First-principles data

Compound  Symmetry  Case  Method  Result
CuHg2BS4  I-4  (100) surface, 10.9 Å film  r2SCAN  surface ionisation energy 5.8 eV
Zr<sub>6</sub>N<sub>5</sub>  I4/mmm  -  r2SCAN  r2SCAN logarithmically averaged phonon energy ħω_log 22.2 meV; clean-limit London penetration depth (r2SCAN) 66 nm; ξ<sub>clean</sub> 10 nm; Fermi-surface variation of the superconducting energy gap Δ calculated with r2SCAN 47 %; λ⟨ω²⟩ (r2SCAN) 1216 meV²